DFT results

| formula | symmetry | theory | result |
|---|---|---|---|
| Ca3 Se5 Si1 | #62 | r2SCAN | volume of the conventional unit cell 1034 Å³; number of atoms in the cell 36; volume per atom 28.71 Å³ |
| Cu2 Pt1 Sc1 | #139 | r2SCAN | volume of the conventional unit cell (8 atoms) 115.3 Å³ |
| BeZnSe2 | Pmn21 | r2SCAN | volume of the conventional unit cell 158.5 Å³; number of formula units Z 2 |
| calcium lanthanum sulfide (CaLa₂S₄) | #122 | PBEsol | volume of the conventional unit cell (28 atoms) 627.8 Å³ |